DFT results

We ran r2SCAN with HSE06 band edges on an O-on-F antisite defect (O_F) in orthorhombic Ag2ZrSe2O6F2 (Cmce, orthorhombic) (8f site at (0, 0.09, 0.12), in equilibrium with the host's decomposition products) (remark: further charges may be stable) and found that its defect formation energy with E_F halfway between the VBM and CBM is 0.63 eV.

When a Ba dopant on a K site (Ba_K) in rhombohedral K3B6O10Br (R3m, rhombohedral) (in the growth regime where the defect forms most readily) is calculated with r2SCAN with HSE06 band edges, the defect formation energy with E_F halfway between the VBM and CBM is -0.01 eV.

We ran r2SCAN+rVV10 with HSE06 band edges on Mg vacancy in MgCdSe2 (P3m1) (in the growth that favours it most) and found that its defect formation energy with E_F halfway between the VBM and CBM is 1.74 eV.

We ran r2SCAN+rVV10 with HSE06 band edges on a vacant Te site (Va_Te) in orthorhombic AuLaBaTeSe2 (Cmcm, orthorhombic) (in the growth regime where the defect forms most readily) (remark: further charges may be stable) and found that its defect formation energy with E_F halfway between the VBM and CBM is 1.77 eV.